First-principles data

PBEsol predicts that Hf4Sc10CsTe24 (C2/m, #12) has a calculated density of 5.68 g/cm³, a decomposition energy ΔE_d (compound minus competing phases) of 30 meV atom⁻¹ and a density of states at the Fermi level of 0.14 per eV per atom.